{"formula": "trigonal WTi2Al3La4Ba2O18", "sg": "P-3, trigonal", "xc": "DFT-HSE06", "magnetic moment [μB per formula unit]": 0.00}
{"formula": "cubic CrHfEuKO6", "sg": "F-43m, cubic", "xc": "DFT-HSE06", "remark": "another spin order may be lower", "magnetic moment per formula unit [μB]": 8.0}
{"formula": "BaCuSi", "sg": "P63/mmc", "xc": "DFT-r2SCAN", "magnetic moment [μB/formula unit]": 0.00}
{"formula": "YPtMn", "sg": "Pmma", "xc": "WC", "remark": "not the ground state", "magnetic moment [μB/formula unit]": 1.69}
{"formula": "orthorhombic BiSn2In", "sg": "Pmmn, orthorhombic", "xc": "r2SCAN+rVV10", "total magnetic moment per formula unit [μB]": 0.00}
{"formula": "orthorhombic MnCa2As2", "sg": "Ibam, orthorhombic", "xc": "DFT-r2SCAN", "total magnetic moment per formula unit [μB]": 0.00}
{"formula": "monoclinic Ni3Co3Mo", "sg": "P21/m, monoclinic", "xc": "DFT-r2SCAN", "remark": "the magnetic order is undecided", "total spin moment per formula unit [μB]": 5.94}
{"formula": "rhombohedral Ga3ZnNi3Ge", "sg": "R-3m, rhombohedral", "xc": "OFR2", "magnetic moment [μB/formula unit]": 0.00}
{"formula": "triclinic Ca2Zn(PO4)2·2H2O", "sg": "P-1, triclinic", "xc": "r2SCAN+rVV10", "net magnetic moment [μB per formula unit]": 0.00}
{"formula": "Mg2Hg", "sg": "I4/mmm", "xc": "DFT-r2SCAN", "total magnetic moment per formula unit [μB]": 0.00}
{"formula": "Mn3CoB4", "sg": "Pm", "xc": "DFT-r2SCAN", "net moment [μB/formula unit]": 6.71}
{"formula": "monoclinic CdThFr2Po4", "sg": "C2, monoclinic", "xc": "r2SCAN+rVV10", "net magnetic moment [μB per formula unit]": 0.00}
{"formula": "monoclinic Cr2CuS4", "sg": "P2/m, monoclinic", "xc": "DFT-PBEsol", "remark": "other calculations of this phase find no net moment", "magnetic moment [μB/formula unit]": 5.05}
{"formula": "hexagonal PdHf5Sb3", "sg": "P63/mcm, hexagonal", "xc": "DFT-r2SCAN", "net moment per formula unit [μB]": 0.00}
{"formula": "cubic Zr4CN3", "sg": "Pm-3m, cubic", "xc": "DFT-r2SCAN", "net moment [μB/formula unit]": 0.00}
{"formula": "tetragonal Ni6Rh6Ir2WMo", "sg": "I-42m, tetragonal", "xc": "MS-PBEl", "remark": "another spin order may be lower", "total magnetic moment per formula unit [μB]": 5.15}
{"formula": "hexagonal SnMn3", "sg": "P63/mmc, hexagonal", "xc": "HSE12", "remark": "other calculations of this phase find no net moment", "magnetic moment [μB/formula unit]": 12.51}
{"formula": "cubic GeV4Se4S4", "sg": "F-43m, cubic", "xc": "DFT-r2SCAN", "remark": "the magnetic order is undecided", "magnetic moment [μB per formula unit]": 0.00}
{"formula": "CrTiN2", "sg": "Cmcm", "xc": "DFT-r2SCAN", "total magnetic moment per formula unit [μB]": 0.00}
{"formula": "orthorhombic TaHfLuO6", "sg": "P212121, orthorhombic", "xc": "DFT-HSE06", "total magnetic moment per formula unit [μB]": 0.00}
{"formula": "MgPdAs", "sg": "Pnma", "xc": "DFT-r2SCAN", "magnetic moment [μB per formula unit]": 0.00}
{"formula": "hexagonal PdNi3Co4", "sg": "P-6m2, hexagonal", "xc": "DFT-PBEsol", "remark": "another spin order may be lower", "net magnetic moment [μB/formula unit]": 9.00}
{"formula": "thiospinel FeCr4CuS8", "xc": "DFT (LDA)", "magnetic moment per formula unit [μB]": 7.10}
{"formula": "tetragonal Ni7Cr", "sg": "P4/mmm, tetragonal", "xc": "DFT-r2SCAN", "net magnetic moment [μB/formula unit]": 6.66}
{"formula": "TlGeSe3", "sg": "Pbca", "xc": "DFT-r2SCAN", "net moment per formula unit [μB]": 0.00}
{"formula": "monoclinic C12H24MnN6O2S4", "sg": "P21/c, monoclinic", "xc": "r2SCAN+D3(BJ)", "remark": "another spin order may be lower", "net magnetic moment [μB per formula unit]": 5.00}
{"formula": "CuPdSbS3", "sg": "P212121", "xc": "DFT-r2SCAN", "magnetic moment [μB per formula unit]": 0.00}
{"formula": "Rb2Mn3GeF12", "sg": "R-3m", "xc": "DFT-r2SCAN", "remark": "another spin order may be lower", "net magnetic moment [μB/formula unit]": 5.00}
{"formula": "tetragonal Mn2CoSc3", "sg": "P4/mmm, tetragonal", "xc": "PBEsol+SOC", "remark": "another spin order may be lower", "total spin moment [μB/formula unit]": 4.15}
{"formula": "Cu3Ag3Sn4Si6P12", "sg": "R3m", "xc": "DFT-r2SCAN", "net magnetic moment [μB per formula unit]": 0.00}
{"formula": "orthorhombic ZrAs2", "sg": "Pnma, orthorhombic", "xc": "DFT-r2SCAN", "magnetic moment per formula unit [μB]": 0.00}
{"formula": "cubic IrLiRb2F6", "sg": "Fm-3m, cubic", "xc": "DFT-r2SCAN", "total magnetic moment per formula unit [μB]": 0.00}